{"compound": "orthorhombic Pd2MgSb2", "space_group": "#59", "method": "r²SCAN", "volume of the conventional unit cell (10 atoms) [Å³]": 204.4}
{"compound": "cubic AlCo2O4", "space_group": "#227", "method": "MACE-MPA-0 (machine-learned potential)", "volume of the unit cell (56 atoms) [Å³]": 567.6}
{"compound": "monoclinic Ga3InPAs2Sb", "space_group": "#6", "method": "MACE-MPA-0 (machine-learned potential)", "unit cell volume (8 atoms) [Å³]": 207.9}
{"compound": "trigonal Sr2CN2F2", "space_group": "#164", "method": "r²SCAN", "conventional cell volume (7 atoms) [Å³]": 118.1}
{"compound": "trigonal WNbSiC3", "space_group": "#156", "method": "LDA", "unit cell volume (6 atoms) [Å³]": 71.89}
{"compound": "hexagonal GaAs", "space_group": "#194", "method": "rSCAN", "unit-cell volume (4 atoms) [Å³]": 76.57, "volume per atom [Å³]": 19.14}
{"compound": "monoclinic Ga2Ca3Ge4", "space_group": "#12", "method": "PET-MAD-S 1.6 (machine-learned potential)", "unit-cell volume (18 atoms) [Å³]": 399.2}
{"compound": "orthorhombic MoSb2O6", "space_group": "#42", "method": "r²SCAN+rVV10", "unit cell volume (36 atoms) [Å³]": 502.9, "volume per atom [Å³]": 13.97}
{"compound": "monoclinic C4H6F4O2", "space_group": "#14", "method": "r²SCAN+rVV10", "unit cell volume (64 atoms) [Å³]": 537.0}
{"compound": "monoclinic TiCaCl5", "space_group": "#15", "method": "SevenNet-0 (machine-learned potential)", "cell volume V [Å³]": 764.3, "number of formula units Z": 4}
{"compound": "zinc-blende GaP", "space_group": "F-43m", "method": "optB88-vdW", "cell volume (8 atoms) [Å³]": 170.3, "volume per atom [Å³]": 21.29}
{"compound": "rhombohedral CuLiNa2Te2", "space_group": "#160", "method": "r²SCAN", "unit cell volume (hexagonal axes, Z = 3) [Å³]": 459.0, "volume per atom [Å³]": 25.50}